Calculated properties

crystal, symmetry, system, theory, net magnetization [Bohr magnetons per atom]
CuNi2Fe3P6O24, R3, -, r2SCAN+U, 0.42
Pd2PtFe, P3m1, parallel spins, optB86b-vdW, 0.92